DFT results

| crystal | space group | case | theory | volume [Å³/atom] |
|---|---|---|---|---|
| La2IrGe2 | C2/m | - | r2SCAN | 23.9 |
| Zr6CN3 | R3 | - | r2SCAN | 14.7 |
| K2NiF4-type RuBa2O4 | I4/mmm, no. 139 | - | r2SCAN | 15.3 |
| Y2Si3O3N4 melilite | - | - | r2SCAN | 11.8 |
| La6PSe3S2 | C2/m, no. 12 | - | r2SCAN+rVV10 | 27.1 |
| GaIn3Na2Br6 | C2/m, no. 12 | - | r2SCAN+rVV10 | 30.9 |
| Li4Pt3O8 | R-3m | - | r2SCAN | 10.6 |
| SnB6Se8 | P-3m1, no. 164 | - | r2SCAN+rVV10 | 18.1 |
| MgHg3Se2Te2 | R3m, no. 160 | - | PET-OMat-S (machine-learned potential) | 32.9 |
| Ga4NP2Sb | P3m1 | - | PET-OMat-S (machine-learned potential) | 20.5 |
| WC-type RuB | - | +3.6% biaxial strain in the (11-20) plane | HSE06 | 10.4 |
| Co6Fe | R-3, no. 148 | - | r2SCAN+rVV10 | 10.8 |